First-principles data

crystal	space group	method	result
PdPt2Ni3Ge2Si	Pm, no. 6	RPBE	cell volume (Z = 1) 127.1 Å³
Ba2Ag3In	Cm, no. 8	r2SCAN+D3(BJ)	cell volume V (12 atoms) 341.1 Å³
CaCdSi2P4	C2, no. 5	r²SCAN	unit-cell volume (16 atoms) 345.6 Å³
HgZnSeS	Cc, no. 9	HSE06	volume of the unit cell 389.3 Å³; number of atoms in the cell 16